{"formula": "Zr2SnO6", "sg": "P312", "xc": "r2SCAN", "mass density [g/cc]": 5.88, "cohesive energy Ec [eV per atom]": 6.48}
{"formula": "cubic cadmium niobium oxide (Cd₂Nb₂O₇)", "sg": "#227", "xc": "r2SCAN", "mass density [g/cc]": 6.19, "E_compound − E_competing phases [meV/atom]": 13, "cohesive energy Ec [eV per atom]": 5.52, "experiment": "density = 6.28 g/cm³ (cubic, 298 K)"}
{"formula": "Mn2O(SO4)", "sg": "I41/amd", "xc": "r2SCAN", "mass density [g/cc]": 3.78, "E_compound − E_competing phases [meV/atom]": 90, "cohesive energy Ec [eV per atom]": 4.68}
{"formula": "rhombohedral barium iron iridium oxide (Ba₃Fe₂IrO₉)", "sg": "#160", "xc": "r2SCAN", "mass density [g/cc]": 6.99, "E_compound − E_competing phases [meV/atom]": 32, "cohesive energy Ec [eV per atom]": 5.33, "DOS at EF [per eV per atom]": 0.26}
{"formula": "monoclinic Ra₄Cu₃TeO₁₂", "sg": "#12", "xc": "r2SCAN", "mass density [g/cc]": 8.29, "E_compound − E_competing phases [meV/atom]": 30, "cohesive energy Ec [eV per atom]": 4.40}
{"formula": "orthorhombic RbMnPO₄", "sg": "#33", "xc": "r2SCAN+U", "mass density [g/cc]": 3.47}
{"formula": "Fe2PdPt", "sg": "P4/mmm", "xc": "r2SCAN", "mass density [g/cc]": 12.43, "E_compound − E_competing phases [meV/atom]": 1, "cohesive energy Ec [eV per atom]": 5.02, "DOS at EF [per eV per atom]": 0.61}
{"formula": "Mg2PCl", "sg": "R-3m", "xc": "r2SCAN+rVV10", "mass density [g/cc]": 2.39, "E_compound − E_competing phases [meV/atom]": 110, "cohesive energy Ec [eV per atom]": 3.36}
{"formula": "tetragonal technetium zinc silicide (Tc₂ZnSi₂)", "sg": "#139", "xc": "PBEsol", "mass density [g/cc]": 8.03, "DOS at EF [per eV per atom]": 0.67}
{"formula": "RbPbCl3", "sg": "Cmmm", "xc": "r2SCAN+rVV10", "mass density [g/cc]": 4.79, "E_compound − E_competing phases [meV/atom]": 91, "cohesive energy Ec [eV per atom]": 3.30}
{"formula": "orthorhombic thorium nickel phosphide (ThNi₂P₂)", "sg": "#62", "xc": "r2SCAN", "mass density [g/cc]": 8.62, "E_compound − E_competing phases [meV/atom]": -56, "cohesive energy Ec [eV per atom]": 5.52, "DOS at EF [per eV per atom]": 0.48}
{"formula": "Cs2CeF6", "sg": "P-3m1", "xc": "PBE", "mass density [g/cc]": 4.29, "cohesive energy Ec [eV per atom]": 4.79}
{"formula": "tetragonal cesium cerium iodide (Cs₂CeI₆)", "sg": "#128", "xc": "PBE", "mass density [g/cc]": 4.20, "E_compound − E_competing phases [meV/atom]": -48, "cohesive energy Ec [eV per atom]": 2.92}
{"formula": "CsHgSbSe3", "sg": "Cmc21", "xc": "r2SCAN+rVV10", "mass density [g/cc]": 6.05, "E_compound − E_competing phases [meV/atom]": 22, "cohesive energy Ec [eV per atom]": 2.70}
{"formula": "Mn2Ga2O7", "sg": "Fd-3m", "xc": "r2SCAN+U", "mass density [g/cc]": 5.77, "E_compound − E_competing phases [meV/atom]": 197}
{"formula": "trigonal intermetallic GdMg₅Bi₄", "sg": "#164", "xc": "r2SCAN+rVV10", "mass density [g/cc]": 6.51, "E_compound − E_competing phases [meV/atom]": 31, "cohesive energy Ec [eV per atom]": 2.78, "DOS at EF [per eV per atom]": 0.29}
{"formula": "Cs3SeS2", "sg": "P31m", "xc": "r2SCAN+rVV10", "mass density [g/cc]": 3.73, "E_compound − E_competing phases [meV/atom]": 22, "cohesive energy Ec [eV per atom]": 3.01}
{"formula": "Tl2MgO2Cl4", "sg": "C2/m", "xc": "r2SCAN+rVV10", "mass density [g/cc]": 5.46, "cohesive energy Ec [eV per atom]": 3.31}
{"formula": "Sr2C7P", "sg": "P-1", "xc": "r2SCAN+rVV10", "mass density [g/cc]": 3.13, "E_compound − E_competing phases [meV/atom]": 17, "cohesive energy Ec [eV per atom]": 6.53, "DOS at EF [per eV per atom]": 0.22}
{"formula": "Hf3RhPt3", "sg": "R-3", "xc": "r2SCAN", "mass density [g/cc]": 16.60, "E_compound − E_competing phases [meV/atom]": 24, "cohesive energy Ec [eV per atom]": 7.06, "DOS at EF [per eV per atom]": 0.57}
{"formula": "TiFe2", "sg": "I4/mmm", "xc": "r2SCAN", "mass density [g/cc]": 6.71, "E_compound − E_competing phases [meV/atom]": 101, "cohesive energy Ec [eV per atom]": 4.79, "DOS at EF [per eV per atom]": 0.82}
{"formula": "MgGa2Te4", "sg": "I-42m", "xc": "r2SCAN+rVV10", "mass density [g/cc]": 5.05, "E_compound − E_competing phases [meV/atom]": 19, "cohesive energy Ec [eV per atom]": 3.11}
{"formula": "tetragonal YOBr", "sg": "#129", "xc": "r2SCAN+D4", "mass density [g/cc]": 4.99, "E_compound − E_competing phases [meV/atom]": -98}
{"formula": "TaVN2", "sg": "P-6m2", "xc": "r2SCAN", "mass density [g/cc]": 11.10, "E_compound − E_competing phases [meV/atom]": 70, "cohesive energy Ec [eV per atom]": 6.84, "DOS at EF [per eV per atom]": 0.05}
{"formula": "Ho2TmNbO7", "sg": "Cm", "xc": "PBE", "mass density [g/cc]": 8.00, "E_compound − E_competing phases [meV/atom]": 30}
{"formula": "monoclinic AgP₂O₆", "sg": "#10", "xc": "r2SCAN", "mass density [g/cc]": 3.15, "cohesive energy Ec [eV per atom]": 4.74}
{"formula": "orthorhombic InOF", "sg": "#70", "xc": "r2SCAN", "mass density [g/cc]": 6.57, "E_compound − E_competing phases [meV/atom]": -29, "cohesive energy Ec [eV per atom]": 4.34, "experiment": "density = 6.6 g/cm³"}
{"formula": "cubic radium actinium protactinium oxide (Ra₂AcPaO₆)", "sg": "#225", "xc": "r2SCAN", "mass density [g/cc]": 8.50, "E_compound − E_competing phases [meV/atom]": -13, "cohesive energy Ec [eV per atom]": 6.40}
{"formula": "tetragonal rubidium lithium zinc sulfide (RbLiZnS₂)", "sg": "#119", "xc": "r2SCAN", "mass density [g/cc]": 3.41, "E_compound − E_competing phases [meV/atom]": -39, "cohesive energy Ec [eV per atom]": 3.27}
{"formula": "orthorhombic barium yttrium oxide (BaY₂O₄)", "sg": "#63", "xc": "r2SCAN", "mass density [g/cc]": 5.69, "cohesive energy Ec [eV per atom]": 6.63}
{"formula": "P4S3Cl2", "sg": "P21/m", "xc": "r2SCAN+D4", "mass density [g/cc]": 1.99, "E_compound − E_competing phases [meV/atom]": 87}
{"formula": "orthorhombic calcium manganese nitride (Ca₃MnN₃)", "sg": "#63", "xc": "r2SCAN", "mass density [g/cc]": 3.39, "E_compound − E_competing phases [meV/atom]": -48, "cohesive energy Ec [eV per atom]": 4.45}